Calculated properties

Formula & Space group & Method & Direct optical absorption onset E$_{onset}$ at 1 μm⁻¹ [eV] & Calculated absorption onset relative to the band gap [eV] & Direct optical absorption onset E$_{onset}$ at 10 μm⁻¹ [eV] & 589 nm absorption coefficient due to k-conserving transitions [per μm] & Limiting efficiency of a 0.5-micrometre-thick solar cell based on the direct absorption spectrum [%] \\
\hline
Cm(CO$_{3}$)F & P$\bar{6}$2m, no. 189 & r2SCAN shifted to the HSE06 gap & 6.55 & 0.06 & 6.68 & 0.00 & 0.0 \\